Within r2SCAN, TaNbMo2S8 [Pmm2] is found to have a density of states within about 0.4 eV of the Fermi level of 0.333 states/eV per atom.
Within r2SCAN, ZrRuSn [P4/nmm] is found to have an interband ε2 (0.5 eV) of 19, an interband ε2 (0.75 eV) of 19, an interband ε2 (1 eV) of 31, an interband ε2 (1.25 eV) of 16, an interband ε2 (1.5 eV) of 10 and an interband ε2 (2 eV) of 15.
UNTe [P4/nmm] was studied in rVV10+SOC (remark: doubtful), where its density of states within about 0.2 eV of the Fermi level equals 1.427 states/eV per atom, its largest spin moment on one atom equals 0.784 μB and its largest orbital moment on one atom, in size equals 1.301 μB.
the LaMnSbO (110) surface [P4/nmm] (terminated by a half-occupied layer of MnO, with LaSb beneath, from the bulk band edges) was studied in HSE06, where its surface ionization energy equals 4.06 eV.
TeO₂ [C2] was studied in r2SCAN, where its largest Pockels coefficient equals 16.1 pm/V, its largest n3r equals 154 pm/V and its largest n3r over the permittivity along the field equals 10.0 pm/V.
Within r²SCAN shifted to the HSE06 gap, ordered MgGeAs₁.₅P₀.₅ [C2] is found to have a refractive index at long wavelengths of 3.06, an electronic permittivity of 9.37, a refractive index at 589 nm of 3.73, a birefringence at long wavelengths of 0.070, a birefringence at 589 nm of 0.150 and an onset of direct absorption at 1 per μm of 1.97 eV.
HgCdSe2 [Cm] was studied in r²SCAN with spin–orbit coupling (remark: The undoped crystal's own electrons and holes change the coefficient by 10 μV/K or more up to 10¹⁹ per cm³ at 300 K, up to 10¹⁹ at 600 K and up to 10²⁰ at 900 K, and the second set's often at heavier doping and lower temperature too. Those values, of which some even have their sign reversed, hang on the gap, and on giving electrons and holes the same relaxation time. r2SCAN usually makes a gap too narrow. HSE06 gives these bands a gap of 0.54 eV), where its undoped Seebeck coefficient with scattering by density of states (300 K) equals -90 μV/K, its undoped Seebeck coefficient with scattering by density of states (600 K) equals -47 μV/K and its undoped Seebeck coefficient with scattering by density of states (900 K) equals -38 μV/K.
LiGaO₂(010) covered by Hf(0001) was studied in r²SCAN+rVV10, where its spacing equals 2.12 Å.
Within HSE06, Ba5Y8Co4O21 [I4/m] is found to have a calculated least direct gap of 3.56 eV.
Within HSE06, Rb₂CeMnO₄ [P2/m] is found to have a sizes of the largest moments within atomic spheres (Mn) of 4.33 μB.
Within GW (G0W0@r²SCAN), Tl5SrTiNbSe8 [P21] (start: r²SCAN) is found to have a calculated band gap of 2.71 eV.
Within r2SCAN, Ti3Ni4P4 [Immm] is found to have a plasma frequency of 2.75 eV, a rms Fermi velocity of 2.52 ×10⁵ m/s, a resistivity times mean free path of 17.4 ×10⁻¹⁶ Ω m², a lowest plasma frequency of 2.49 eV, a highest plasma frequency of 2.96 eV and a resistivity times mean free path along best axis of 14.8 ×10⁻¹⁶ Ω m².